Calculated properties

When MgSn4 [P21/c] is calculated with r2SCAN, the E above hull is 154 meV/atom, the crystal binding energy relative to isolated atoms is 2.87 eV/atom, the density of states at the Fermi energy is 0.36 per eV per atom, the band-structure Sommerfeld coefficient γ_band is 4.25 mJ/(mol K²), the theoretical density is 5.81 g/cm3 and the formation enthalpy with spin-orbit coupling is 0.076 eV/atom.
We ran r2SCAN on triclinic MgNb4O10 [P1] and found that its vibrational entropy at 50 K is 10 J/(mol K), its vibrational entropy at 100 K is 50 J/(mol K), its vibrational entropy at 200 K is 156 J/(mol K), its vibrational entropy at 298 K is 256 J/(mol K), its vibrational entropy at 600 K is 477 J/(mol K) and its vibrational entropy at 1000 K is 658 J/(mol K).
We ran r2SCAN+rVV10 on triclinic ZnInAlTe2Se2 [P1] and found that its vibrational entropy at 50 K is 43.4 J/(mol K), its vibrational entropy at 100 K is 108.5 J/(mol K), its vibrational entropy at 200 K is 205.1 J/(mol K), its vibrational entropy at 298 K is 268.8 J/(mol K), its vibrational entropy at 600 K is 387.1 J/(mol K) and its vibrational entropy at 1000 K is 476.0 J/(mol K).
When orthorhombic YMgScS4 [Imma] is calculated with r2SCAN, the constant-volume heat capacity at 50 K is 29.4 J/(mol K), the constant-volume heat capacity at 100 K is 85.4 J/(mol K), the constant-volume heat capacity at 200 K is 140.7 J/(mol K), the constant-volume heat capacity at 298 K is 157.5 J/(mol K), the constant-volume heat capacity at 600 K is 170.1 J/(mol K) and the constant-volume heat capacity at 1000 K is 172.9 J/(mol K).
We ran r2SCAN on cubic ScNiZnAl [F-43m] and found that its E above hull is 63 meV/atom, its crystal binding energy relative to isolated atoms is 3.94 eV/atom, its density of states at the Fermi energy is 0.44 per eV per atom, its band-structure Sommerfeld coefficient γ_band is 4.20 mJ/(mol K²) and its theoretical density is 5.56 g/cm3.
We ran PBEsol+DMFT on PtCo3Ni [R3m] (+0.75% uniaxial strain along [010]) and found that its Sommerfeld coefficient γ is 70.70 mJ/(mol K²).
When orthorhombic Pd5Au6Sn [Immm] is calculated with r2SCAN, the E above hull is 60 meV/atom, the crystal binding energy relative to isolated atoms is 3.86 eV/atom, the density of states at the Fermi energy is 0.36 per eV per atom, the band-structure Sommerfeld coefficient γ_band is 10.1 mJ/(mol K²), the theoretical density is 15.22 g/cm3 and the formation enthalpy with spin-orbit coupling is -0.174 eV/atom.
When monoclinic NaHf2Te4 [P2/m] is calculated with r2SCAN+rVV10, the E above hull is 0.0 meV/atom, the crystal binding energy relative to isolated atoms is 4.51 eV/atom, the density of states at the Fermi energy is 0.35 per eV per atom, the band-structure Sommerfeld coefficient γ_band is 5.81 mJ/(mol K²), the theoretical density is 6.94 g/cm3 and the formation enthalpy with spin-orbit coupling is -1.001 eV/atom.